DFT (r2SCAN) predicts that MgSnF6 (R-3) has a ratio of bulk modulus to shear modulus of 0.71, a v_l of 3.98 km/s, a transverse wave speed c_T of 2.78 km/s, an average elastic wave velocity v_m of 3.02 km/s, a T_D of 379 K and a κ_min of 0.94 W/(m K).